Calculated properties

crystal & symmetry & functional & remark & total spin moment per formula unit [μB] \\
\hline
HgB$_2$O$_3$ & No. 2 & r2SCAN+rVV10 & - & 0.00 \\
Cs$_2$SCl$_4$ & No. 123 & PBE & - & 0.00 \\
HfAl$_4$CSe$_6$ & No. 216 & r2SCAN & - & 0.00 \\
Ti2SiAs3 & P-4m2 & PBE & - & 0.00 \\
CsBaPO4 & P21/m & r2SCAN & - & 0.00 \\
Li2Rh2PdZn & P4/mmm & r2SCAN & - & 0.00 \\
OsRa$_2$O$_6$ & No. 164 & r2SCAN & - & 0.00 \\
V4MnIr5 & P4/mmm & r2SCAN & another spin order may be lower & 7.51 \\
InMnK$_3$Cl$_6$ & No. 166 & r2SCAN+U+rVV10 & - & 0.00 \\
Co3Ni3Cu & P2/m & r2SCAN & the magnetic order is undecided & 0.00 \\
Cr$_4$CdZnS$_8$ & No. 216 & BLYP & - & 12.00 \\
CoHfGe & No. 189 & r2SCAN & - & 0.00 \\
Ag$_7$Co & No. 225 & HSE06 & not the ground state & 2.09 \\
Mn$_5$F$_{14}$ & No. 2 & r2SCAN+U & - & 21.00 \\
BiY$_2$S$_3$Cl$_3$ & No. 59 & r2SCAN+D4 & - & 0.00 \\
SnIn$_2$Au$_2$ & No. 194 & r2SCAN & - & 0.00 \\